Crystal & Space group & System & Theory & Remark & Highest phonon wavenumber at q = 0 (without LO–TO splitting) [cm⁻¹] \\
\hline
Ca2MnCrN4 & Pmmn & - & r2SCAN+U & has imaginary modes; without LO-TO splitting & 889 \\
LaYGaSi & F-43m & - & HSE12 & without LO-TO splitting & 206 \\
Zr3Ag3Cu2 & P-62m & - & EAM (force field) & doubtful: it relaxed to a cell whose proportions differ from the given one's by over 8%; without LO-TO splitting & 241 \\
Sc3Ni2Cd & P4/mmm & - & r2SCAN meta-GGA & without LO-TO splitting & 257 \\
Pb3Zn2Se2Te3 & R3m & - & PET-OMat-S (machine-learned potential) & without LO-TO splitting & 153 \\
Ba2Si & Fm-3m & - & r2SCAN meta-GGA & without LO-TO splitting & 166 \\
ordered Ba0.5Ca0.5Mo2O4 & Amm2 & uniaxially strained by +1.2% along [001] & PET-OMat-S (machine-learned potential) & doubtful: it relaxed to a cell whose proportions differ from the given one's by over 8%; without LO-TO splitting & 585 \\
Al4NP3 & P-4m2 & - & SevenNet-l3i5+D3(BJ) (machine-learned potential) & without LO-TO splitting & 503 \\
Cu2NiSn & P4/mmm & - & HISS & without LO-TO splitting & 220 \\
ScYPt2 & Amm2 & - & PET-MAD-S 1.6 (machine-learned potential) & without LO-TO splitting & 201 \\
AuSbS2 & C2/c & - & r2SCAN+rVV10 & without LO-TO splitting & 349 \\
Nb & Fddd & at 9 GPa & MEAM (force field) & doubtful: it relaxed to a cell whose proportions differ from the given one's by over 8%; without LO-TO splitting & 119 \\